Calculated properties

crystal	symmetry	system	functional	result
EuHCl	P4/nmm, #129	-	r²SCAN	electron mass (in the ab plane) 0.52 m_e; electron mass (along c) 1.2 m_e
olivine LiCoAsO4	-	-	r2SCAN+U	distance to the next valence band of its spin 0.00 eV
CaCeO2Te	I4mm, #107	-	r²SCAN	calculated band gap 0.58 eV
Sm3TaO7	C222_1, #20	-	r²SCAN	largest longitudinal e 0.14 C/m²; largest longitudinal d 0.8 pC/N; largest shear d 3.1 pC/N; size of hydrostatic d 0.0 pC/N; largest longitudinal g 3.9 mV m/N; largest thickness coupling k2 0.0 %
VFe4Pd	F-43m, #216	-	r²SCAN	field gradient Vzz (V) 0.00 ×10²¹ V/m²; field gradient Vzz (Fe) -7.44 ×10²¹ V/m²; field gradient's asymmetry (Fe) 0.00; field gradient Vzz (Pd) 0.00 ×10²¹ V/m²
CaZn7O8	P3m1, #156	electrons as charge carriers	HSE06 + SOC	highest power factor over relaxation time (300 K) 2.1 ×10¹⁰ W/(m K² s); highest power factor over relaxation time (600 K) 5.9 ×10¹⁰ W/(m K² s); highest power factor over relaxation time (900 K) 11 ×10¹⁰ W/(m K² s)
SrLa2Ru	R3m, #160	-	r²SCAN	interband ε2 (0.5 eV) 45; interband ε2 (0.75 eV) 36; interband ε2 (1 eV) 24; interband ε2 (1.25 eV) 23; interband ε2 (1.5 eV) 19; interband ε2 (2 eV) 18
AlAs(110) with a hexagonal MoS2(0001) overlayer	-	-	r2SCAN+rVV10 with HSE06 band edges	valence offset (film less substrate) 0.05 eV; conduction offset (film less substrate) -0.48 eV
FeRhPd6	P4/mmm	-	r²SCAN	states at the Fermi level per eV per atom of its element (Fe 3d) 0.74; states at the Fermi level per eV per atom of its element (Rh 4d) 2.01; states at the Fermi level per eV per atom of its element (Pd 4d) 0.70
La2FeZnC	P4/mmm, #123	-	r²SCAN	mean Bader charge (La) 1.37 e; mean Bader charge (Fe) -0.02 e; mean Bader charge (Zn) -1.04 e; mean Bader charge (C) -1.69 e
D019 WIr3	P63/mmc	-	r²SCAN	states at the Fermi level per eV per atom of its element (W 5d) 0.50; states at the Fermi level per eV per atom of its element (Ir 5d) 0.45
Y2NiIrGa4	Amm2, #38	-	r²SCAN	unscreened plasma energy of free electrons 3.94 eV; least unscreened plasma energy over polarisations 2.96 eV; lowest plasmon 14.68 eV; sunlight absorbed by an opaque piece 44 %; daylight through a 10 nm film 25 %; width of hyperbolic range 0.00 eV